Computed values

- lutetium zinc germanide (LuZnGe) (space group P63/mmc): rev-vdW-DF2 density of states within about 0.2 eV of the Fermi energy 0.472 states/eV per atom
- CaPtAs (space group P-6m2), (11-20) surface, 4.2 Å film: LDA density of states within about 0.2 eV of the Fermi energy 0.680 states/eV per atom